First-principles data

monoclinic CuNbO3 (#12), temperature: 1200 | PET-MAD corrected by r2SCAN, by classical dynamics at 300 K | linear thermal expansion at 300 K in dynamics under a potential corrected by DFT: 0.9 10⁻⁶/K